Simulation summary

Within HSE06, the (001) face of YAgSe2 (No. 19) (terminated by Se over YAg, Se and Se, from the bulk band edges) is found to have a surface electron affinity of 4.3 eV.
The (100) face of Sr2Ge3O8 (No. 12) (terminated by Sr over O, from the bulk band edges) was studied in r²SCAN, where its surface electron affinity equals -0.9 eV.
The (01-15) face of BaNi3V2O8(OH)2 (No. 166) (terminated by half a plane of Ni over 2 O and O, from the bulk band edges) was studied in HSE06, where its surface electron affinity equals 2.8 eV.
The (100) face of Cd3SeS2 (No. 43) (terminated by Cd3SeS2 over Cd3SeS2, from the bulk band edges) was studied in HSE06, where its surface electron affinity equals 4.6 eV.
Within HSE06, the (110) face of Rb3Ta(O2)4 (No. 121) (terminated by half a plane of Rb over O, from the bulk band edges) is found to have a surface electron affinity of -0.5 eV.
Within r²SCAN, the (10-10) face of CaIr2P2 (No. 154) (terminated by P over Ca, from the bulk band edges) is found to have a surface electron affinity of 3.4 eV.
The (100) face of Hg2SnS2Br2 (No. 14) (terminated by Br over Hg, from the bulk band edges) was studied in r²SCAN+rVV10, where its surface electron affinity equals 4.0 eV.
Within r²SCAN, the (100) face of maricite-type AgMgVO4 (terminated by O over V, Ag and 3 O, from the bulk band edges) is found to have a surface electron affinity of 5.1 eV.